DFT results

r2SCAN+rVV10 gives TiSe3 (space group P21/m) an rms vibrational amplitude of titanium along a single axis at T = 298 K of 0.089 angstrom and an rms vibrational amplitude of selenium along a single axis at T = 298 K of 0.106 angstrom.

r2SCAN+rVV10 gives Bi2Ir2O7(110) (Fd-3m) on top of Fe3Al2Si4(010) (Cmcm) a work of separation of 4.39 J/m^2, a d_min (film–substrate) of 1.77 angstrom and a contact potential difference of 0.209 eV.